SiC, O migration by the vacancy mechanism, 4H, on C's site, paired with a vacancy of C, charge +2 by CCSD(T) embedded in RPA+ (remark: The region's orbitals weren't clearly set apart from the rest in both structures, so the two regions may not be alike; this method missed its lab check) -> migration barrier in the (0 0 1) plane 4.15 eV